Within r2SCAN+rVV10, Ba3 N1 P1 in No. 194 is found to have an ab-plane hole mass of 0.62 m_0 and a hole effective mass along c of 0.23 m_0.
Au1 Ba1 Li1 S2 in No. 13 was studied in r2SCAN+rVV10, where its m*_h (6° off [10−1]) equals 0.61 m_0, its m*_h,b equals 0.98 m_0 and its m*_h (9° off [101]) equals 1.2 m_0.
Within r2SCAN meta-GGA, InTa(PO4)2 in C2/m is found to have a hole effective mass along the a axis of 2.4 m_0, a m*_h,b of 7.4 m_0 and an effective mass of holes along c* of 14 m_0.
Within r2SCAN meta-GGA, anatase-type ZrO2 in I41/amd is found to have an ab-plane hole mass of 2.2 m_0 and a hole effective mass along c of 2.1 m_0.
Within r2SCAN+rVV10, C18H18ClNOS in No. 2 is found to have a m*_h (20° off [110]) of 11 m_0 and a hole effective mass at 17° from the normal to the ab plane of 18 m_0.
Within r2SCAN+U, Fr1 Gd1 Mo2 O8 in No. 13 is found to have a hole effective mass along c of 2.3 m_0, a m*_h,b of 3.5 m_0 and a hole effective mass perpendicular to the bc plane of 46 m_0.
Within r2SCAN meta-GGA, Rb2Cd3(SO4)3(OH)2·2H2O in No. 36 is found to have a hole effective mass along c of 2.5 m_0 and a m*_h,b of 14 m_0.
N2 O3 Zr3 in No. 8 was studied in r2SCAN meta-GGA, where its m*_h,b equals 0.61 m_0, its m_h* (29° from c) equals 8.9 m_0 and its m* of holes at 29° from the normal to (100) equals 29 m_0.